Computed values

At the DFT-r2SCAN level, Bi1 Ni2 Te1 (Pbcm, no. 57) shows an ε″ (interband, 3 eV) of 14 and an ε″ (interband, 5 eV) of 7.1.
At the DFT-r2SCAN level, Co4 Ga11 Zn1 (P2/m, no. 10) shows an ε″ (interband, 3 eV) of 24 and an ε″ (interband, 5 eV) of 12.
At the DFT-r2SCAN level, strontium pernitride (I4/mmm, no. 139) shows an ε″ (interband, 3 eV) of 0.83 and an ε″ (interband, 5 eV) of 1.2.
At the DFT-r2SCAN level, Ge2 Pt1 Zr2 (P4/mbm, no. 127) shows an ε″ (interband, 0.5 eV) of 35, an ε″ (interband, 0.75 eV) of 32, an ε″ (interband, 1 eV) of 30, an ε″ (interband, 1.25 eV) of 31, an ε″ (interband, 1.5 eV) of 29 and an ε″ (interband, 2 eV) of 18.
At the DFT-r2SCAN level, Co1 Ga1 Y2 (Amm2, no. 38) shows an ε″ (interband, 3 eV) of 7.7 and an ε″ (interband, 5 eV) of 6.3.
At the DFT-r2SCAN level, Cu6SnGe (Pmm2) shows an ε″ (interband, 3 eV) of 14 and an ε″ (interband, 5 eV) of 7.2.
According to DFT-r2SCAN, CoGa3 (P42/mnm) has an ε″ (interband, 3 eV) of 24 and an ε″ (interband, 5 eV) of 12.
At the DFT-r2SCAN level, Ag2 Al4 Ba1 (Cmmm, no. 65) shows an ε″ (interband, 3 eV) of 13 and an ε″ (interband, 5 eV) of 2.4.
According to DFT-r2SCAN, Eu1 Ge2 Li1 (Pnma, no. 62) has an ε″ (interband, 3 eV) of 13 and an ε″ (interband, 5 eV) of 8.9.
According to DFT-r2SCAN, C2 Ge2 Hf1 Zr3 (P3m1, no. 156) has an ε″ (interband, 3 eV) of 13 and an ε″ (interband, 5 eV) of 9.0.
At the DFT-r2SCAN level, Al1 P2 Sc6 Se3 (C2/m, no. 12) shows an ε″ (interband, 3 eV) of 8.0 and an ε″ (interband, 5 eV) of 8.4.
At the DFT-r2SCAN level, Ag4 Ba2 In3 Mg1 (P-4m2, no. 115) shows an ε″ (interband, 3 eV) of 5.4 and an ε″ (interband, 5 eV) of 4.7.